Computed values

* RbSH (P21/m): r2SCAN+rVV10 B/G 2.53, longitudinal sound velocity vL 3.01 km/s, transverse sound velocity 1.53 km/s, average elastic wave velocity vm 1.72 km/s, θD 174 K, glass limit of κ_lat 0.39 W/(m K)